Computed values

## O24 Sn11 V1 in Pmm2, #25
CHGNet 0.3.0 (machine-learned potential) results
unit cell volume: 438.1 Å³
number of formula units Z: 1

## Cd1 Cl1 Cs2 F3 in Immm, #71
SevenNet-l3i5 (machine-learned potential) results
unit cell volume: 369.2 Å³
number of formula units Z: 2

## TiAl3-type Pd₃In in I4/mmm, #139
PBEsol results
unit cell volume: 125.1 Å³
number of formula units Z: 2

## Co1 Cr4 Zr1 in P4/mmm, #123
PBEsol results
remark: doubtful
unit cell volume: 76.14 Å³
number of formula units Z: 1
volume per atom: 12.69 Å³

## Cd1 Ge1 Te4 Tl2 in I4̄2m, #121
r2SCAN results
unit cell volume (16 atoms): 526.4 Å³

## Ba1 Cr1 F6 in R3̄m, #166
r2SCAN results
unit cell volume (hexagonal axes): 332.7 Å³
number of atoms in the cell: 24

## marcasite-type ruthenium dinitride
HSE06 results
unit cell volume (Z = 2): 52.84 Å³

## VNbGe4 in C2/m
r2SCAN results
unit cell volume (12 atoms): 185.0 Å³
volume per atom: 15.41 Å³

## Co1 Ge2 Mn1 Y1 in I4̄m2, #119
GAM results
remark: doubtful
unit cell volume: 169.0 Å³
number of formula units Z: 2

## As2 Cd1 Sr2 in Cmc2₁, #36
r2SCAN+rVV10 results
unit cell volume: 570.4 Å³
number of atoms in the cell: 20
volume per atom: 28.52 Å³

## Ag1 Na1 O1 in I4/mmm, #139
PBE results
unit cell volume: 428.6 Å³
number of atoms in the cell: 24
volume per atom: 17.86 Å³

## phosphorus pentoxide in Fdd2, #43
PBEsol results
unit cell volume: 728.5 Å³
number of atoms in the cell: 56
volume per atom: 13.01 Å³

## Rb1 Sb1 Sr1 in P4/nmm, #129
HSE06 results
unit cell volume: 277.1 Å³
number of formula units Z: 2
volume per atom: 46.18 Å³

## tetraindium triselenide in R3̄m, #166
PET-OMAD-S (machine-learned potential) results
unit cell volume (hexagonal axes, 21 atoms): 530.8 Å³

## Ag2 Al2 S1 Te3 in C2, #5
HSE06 results
unit cell volume (16 atoms): 451.5 Å³

## Ag1 Cl1 La1 N1 in R3m, #160
WC results
unit cell volume (hexagonal axes, 12 atoms): 237.5 Å³

## Al3 Ge2 Pt1 Y3 in P6̄2m, #189
r2SCAN+D3(BJ)+SOC results
unit cell volume: 174.9 Å³
number of formula units Z: 1

## PdPt5 in C2/m
MACE-MPA-0 (machine-learned potential) results
unit cell volume: 187.5 Å³
number of atoms in the cell: 12

## Co6 Ge1 W1 in Fm3̄m, #225
r2SCAN results
unit cell volume: 363.8 Å³
number of atoms in the cell: 32

## ordered P₂Se₀.₅S₂.₅ in P1, #1
PET-OMat-S+D3(BJ) (machine-learned potential) results
unit cell volume: 442.4 Å³
number of atoms in the cell: 20

## Ag1 Si3 Sr1 in I4mm, #107
r2SCAN results
unit cell volume (10 atoms): 197.3 Å³
volume per atom: 19.73 Å³

## Ga1 Mg1 Pt2 Sr1 in I4̄m2, #119
r2SCAN results
unit cell volume: 205.6 Å³
number of formula units Z: 2

## Ba1 Ni2 O6 Ti1 in P1, #1
r2SCAN+U results
unit cell volume: 491.2 Å³
number of atoms in the cell: 40
volume per atom: 12.28 Å³

## Rb2Mg3NpF12 in R-3m
r2SCAN+U results
unit cell volume (hexagonal axes, 54 atoms): 792.2 Å³

## K1 La1 O6 Zr2 in P4/mmm, #123
r2SCAN results
unit cell volume (Z = 1): 141.1 Å³
volume per atom: 14.11 Å³

## 1T-LiTiS2 in P-3m1
MACE-MPA-0 (machine-learned potential) results
unit cell volume (4 atoms): 63.94 Å³

## H1 N1 O3 Si2 in I4̄2d, #122
r2SCAN+rVV10 results
unit cell volume (Z = 8): 931.8 Å³

## NiAs-type barium oxide
MACE-MPA-0 (machine-learned potential) results
unit cell volume: 86.53 Å³
number of atoms in the cell: 4
volume per atom: 21.63 Å³

## Cd2 Pb1 Te3 in P3m1, #156
PET-OMat-S (machine-learned potential) results
unit cell volume (6 atoms): 240.8 Å³

## Cu5Si in P-62m
PBEsol results
unit cell volume (Z = 1): 68.53 Å³

## As1 Ga4 P1 Sb2 in Pmm2, #25
HISS+SOC results
unit cell volume (8 atoms): 196.7 Å³

## tetragonal lead titanate in P4mm, #99
PBEsol results
unit cell volume: 63.48 Å³
number of formula units Z: 1